Simulation summary

La2ScCrS6 (#14) / DFT-r2SCAN / lattice vibrational entropy at 50 K: 27 J/(mol K) / lattice vibrational entropy at 100 K: 90 J/(mol K) / lattice vibrational entropy at 200 K: 210 J/(mol K) / lattice vibrational entropy at 298 K: 297 J/(mol K) / lattice vibrational entropy at 600 K: 463 J/(mol K) / lattice vibrational entropy at 1000 K: 589 J/(mol K)
Rh5Ir (P4/mmm) / DFT-r2SCAN / energy above the hull (EAH): 7 meV/atom / cohesive energy: 5.73 eV/atom / total density of states (TDOS) at E_F: 1.18 per eV per atom / band value of the electronic specific heat coefficient: 16.68 mJ/(mol K²) / mass per unit volume: 14.17 g/cc / heat of formation with spin-orbit effects included: -0.013 eV/atom
Ba2ZnSbP (#11) / r²SCAN+rVV10 / Cv (T = 50 K): 61.0 J/(mol K) / Cv (T = 100 K): 95.5 J/(mol K) / Cv (T = 200 K): 114.5 J/(mol K) / Cv (T = 298 K): 120.0 J/(mol K) / Cv (T = 600 K): 123.5 J/(mol K) / Cv (T = 1000 K): 124.5 J/(mol K)
CaZr2Co2 (I4/mmm) / PBEsol+DMFT / linear specific heat coefficient γ: 10.525 mJ/(mol K²)